Simulation summary

DFT (r2SCAN) run on cubic LiRh2Ga in Fm-3m finished: density = 9.18 g/cm³, energy above the convex hull of competing phases = 9 meV atom⁻¹, atomisation energy per atom = 4.38 eV atom⁻¹, total density of states (TDOS) at EF = 0.52 per eV per atom
DFT (r2SCAN) run on hexagonal GdCo5 in P6/mmm finished: density = 9.02 g/cm³, energy above the convex hull of competing phases = 7 meV atom⁻¹, atomisation energy per atom = 4.67 eV atom⁻¹, total density of states (TDOS) at EF = 1.20 per eV per atom [expt.: density = 8.828 g/cm³ (CaCu5 type, X-ray density)]
DFT (r2SCAN) run on monoclinic NiGaO(PO4) in C2/c finished: density = 4.70 g/cm³, atomisation energy per atom = 5.17 eV atom⁻¹
r2SCAN+U+rVV10 run on KCrF3 in I4/mcm finished: density = 3.41 g/cm³, energy above the convex hull of competing phases = 49 meV atom⁻¹
DFT (r2SCAN) run on hexagonal PrCd2 in P6/mmm finished: density = 7.81 g/cm³, energy above the convex hull of competing phases = -30 meV atom⁻¹, total density of states (TDOS) at EF = 0.74 per eV per atom
DFT (PBEsol) run on tetragonal lithium calcium silicate (Li2CaSiO4) in I-42m finished: density = 2.972 g/cm³, average nearest-neighbor distance ⟨dNN⟩ = 1.817 Å, lattice parameter along the a axis = 5.033 Å, c-axis lattice parameter = 6.441 Å, mean bond length between the Si site and its 4 nearest neighbours = 1.650 Å [expt.: a = 5.047, c = 6.486 Å (tetragonal I-42m)]
hybrid DFT (HSE06) run on trigonal rubidium iron molybdate (RbFeMo2O8) in P-3m1 finished: density = 3.54 g/cm³
DFT (PBEsol) run on hexagonal cobalt(II) telluride (CoTe) in P6_3/mmc finished: density = 9.265 g/cm³, average nearest-neighbor distance ⟨dNN⟩ = 2.577 Å, lattice parameter along the a axis = 3.852 Å, c-axis lattice parameter = 5.202 Å, mean bond length between the Co site and its 8 nearest neighbours = 2.583 Å [expt.: density = 8.8 g/cm³ (hexagonal, 298 K), a = 3.89, c = 5.373 Å (B8_1)]
DFT (PBE) run on monoclinic Zr2Bi in C2/m finished: density = 9.01 g/cm³, energy above the convex hull of competing phases = -10 meV atom⁻¹, atomisation energy per atom = 5.31 eV atom⁻¹, total density of states (TDOS) at EF = 0.87 per eV per atom
r2SCAN+U run on cubic Na3Li3Cr2F12 in Ia-3d finished: density = 3.05 g/cm³, energy above the convex hull of competing phases = -9 meV atom⁻¹ [expt.: density = 2.99 g/cm³ (garnet, powder, experimental density, not X-ray)]
r2SCAN+rVV10 run on hexagonal Zr2FeP2 in P6_3mc finished: density = 6.23 g/cm³, atomisation energy per atom = 5.98 eV atom⁻¹, total density of states (TDOS) at EF = 0.225 per eV per atom
r2SCAN+rVV10 run on hexagonal CsKV2Cl6 in P6_3/mmc finished: density = 3.24 g/cm³, energy above the convex hull of competing phases = 30 meV atom⁻¹, atomisation energy per atom = 3.96 eV atom⁻¹
DFT (r2SCAN) run on orthorhombic ThCo2 in Cmmm finished: density = 10.42 g/cm³, atomisation energy per atom = 5.21 eV atom⁻¹, total density of states (TDOS) at EF = 0.735 per eV per atom
r2SCAN+rVV10 run on tetragonal CsClF2 in P4/mmm finished: density = 3.49 g/cm³, energy above the convex hull of competing phases = 66 meV atom⁻¹, atomisation energy per atom = 2.83 eV atom⁻¹
r2SCAN+rVV10 run on orthorhombic K2PtP2 in Cmcm finished: density = 4.33 g/cm³, energy above the convex hull of competing phases = 29 meV atom⁻¹, atomisation energy per atom = 3.64 eV atom⁻¹
DFT (r2SCAN) run on tetragonal Li4Ba3Cu2S6 in I4/mmm finished: density = 4.22 g/cm³, energy above the convex hull of competing phases = 22 meV atom⁻¹, atomisation energy per atom = 4.13 eV atom⁻¹
DFT (PBEsol) run on cubic cesium auride (CsAu) in Pm-3m, (001) in-plane biaxial strain of -1% finished: density = 7.748 g/cm³, average nearest-neighbor distance ⟨dNN⟩ = 3.581 Å, shortest Cs nearest-neighbour distance = 3.581 Å, longest Cs bond length in the first coordination shell = 3.581 Å, strain perpendicular to the (001) plane = 1.081 % [expt.: unstrained CsAu (CsCl type, Pm-3m): density = 7.065 g/cm³]
r2SCAN+rVV10 run on orthorhombic Ta4SiTe4 in Ibam finished: density = 8.86 g/cm³, energy above the convex hull of competing phases = -75 meV atom⁻¹, atomisation energy per atom = 5.93 eV atom⁻¹, total density of states (TDOS) at EF = 0.09 per eV per atom
DFT (r2SCAN) run on trigonal BaSr2Bi2 in P-3m1 finished: density = 5.41 g/cm³, energy above the convex hull of competing phases = -16 meV atom⁻¹
r2SCAN+rVV10 run on monoclinic CsRbCr2Br6 in Cc finished: density = 4.33 g/cm³, energy above the convex hull of competing phases = 1 meV atom⁻¹, atomisation energy per atom = 3.24 eV atom⁻¹
DFT (r2SCAN) run on HBO2 in Pna21 finished: density = 2.67 g/cm³, atomisation energy per atom = 5.49 eV atom⁻¹ [expt.: HBO2 (cubic, P-43n): density = 2.486 g/cm³ (298 K)]
r2SCAN+rVV10 run on K3Al2As3 in P21/m finished: density = 3.02 g/cm³, energy above the convex hull of competing phases = -69 meV atom⁻¹, atomisation energy per atom = 3.15 eV atom⁻¹
DFT (r2SCAN) run on SrAu2Si2 in I4/mmm finished: density = 9.00 g/cm³, energy above the convex hull of competing phases = 7 meV atom⁻¹, atomisation energy per atom = 4.12 eV atom⁻¹, total density of states (TDOS) at EF = 0.296 per eV per atom
DFT (PBEsol) run on tetragonal Ti2Tc in I4/mmm finished: density = 7.03 g/cm³, total density of states (TDOS) at EF = 1.40 per eV per atom